{"formula": "ZrVSb (zirconium vanadium antimonide)", "sg": "#139", "xc": "HSEsol+SOC", "wavenumber of the lowest-lying optical phonon at the Brillouin zone centre (negative if imaginary) [1/cm]": 97.17}
{"formula": "Sc2AlGaN4", "sg": "R3m", "xc": "PET-OMat-S (machine-learned potential)", "wavenumber of the lowest-lying optical phonon at the Brillouin zone centre (negative if imaginary) [1/cm]": 102.7}
{"formula": "quaternary Heusler CrFeCoGa", "xc": "PET-OMat-S (machine-learned potential)", "wavenumber of the lowest-lying optical phonon at the Brillouin zone centre (negative if imaginary) [1/cm]": 199.3}
{"formula": "LuCo2Ge2 (lutetium cobalt germanide)", "sg": "#139", "case": "+3% uniaxial strain along [001]", "xc": "MACE-MPA-0 (machine-learned potential)", "wavenumber of the lowest-lying optical phonon at the Brillouin zone centre (negative if imaginary) [1/cm]": 31.63}
{"formula": "TiHf2S2Se4", "sg": "#5", "xc": "r2SCAN+rVV10", "wavenumber of the lowest-lying optical phonon at the Brillouin zone centre (negative if imaginary) [1/cm]": 57.13}
{"formula": "CuAuTe2 (copper gold telluride)", "sg": "#156", "xc": "PBEsol", "wavenumber of the lowest-lying optical phonon at the Brillouin zone centre (negative if imaginary) [1/cm]": 37.59, "ρab (phonon-limited, 300 K) [μΩ-cm]": 40.76, "ρph(300 K) along c [μΩ-cm]": 53.73, "dimensionless electron–phonon coupling λel-ph": 0.867, "mean free path le of conduction electrons at 300 K [nm]": 3.124}
{"formula": "CdPbSeTe", "sg": "#156", "case": "at 1.5 GPa", "xc": "r2SCAN+D3(BJ)", "wavenumber of the lowest-lying optical phonon at the Brillouin zone centre (negative if imaginary) [1/cm]": 13.29}
{"formula": "Sc2FeRuIn2 intermetallic", "sg": "#38", "case": "+2.4% uniaxial strain along [100]", "xc": "PBEsol", "wavenumber of the lowest-lying optical phonon at the Brillouin zone centre (negative if imaginary) [1/cm]": 107.2}